CeCs2I5Br (space group #8) / r2SCAN / mean bond length at the Cs site for 12-fold coordination: 4.195 Å